Computed values

Calculations on BaCaBiBr in R-3m (-4.5% uniaxial strain along [1-100]) with DFT-r2SCAN yield a mean transverse strain ε_trans of 1.683 %.
Calculations on W3Se2Te4 in P-6m2 (-0.8% strain applied along the [0001] axis) with r2SCAN+rVV10 yield a mean transverse strain ε_trans of 0.042 %.
With r2SCAN+D3(BJ), we obtain for Ti4S5Te3 in P3m1 (+2.4% strain applied along the [11-20] axis) a mean transverse strain ε_trans of -0.562 %.
With DFT-HSE06, we obtain for RhYH6 in R-3m (-3% strain applied along the [0001] axis) a mean transverse strain ε_trans of 0.627 %.